Calculated properties

r2SCAN+U gives orthorhombic Rb<sub>3</sub>CoO<sub>4</sub> (#44) an E_above_hull of 101 meV/atom and a ρ of 3.92 g/cm³.
r2SCAN+U predicts that Ba3Fe2RhO9 (P-3m1) has an E_above_hull of 15 meV/atom and a ρ of 6.53 g/cm³.
r2SCAN+rVV10 gives tetragonal Zn<sub>2</sub>TeSe (#122) an E_above_hull of 14 meV/atom, a cohesive energy of 2.81 eV per atom, a ρ of 5.57 g/cm³ and a ΔE<sub>f</sub> with SOC of -0.662 eV per atom.
r2SCAN+rVV10 predicts that orthorhombic BaYAuTe<sub>2</sub>Se (#63) has an E_above_hull of 39 meV/atom, a cohesive energy of 4.56 eV per atom, a ρ of 7.08 g/cm³ and a ΔE<sub>f</sub> with SOC of -1.540 eV per atom.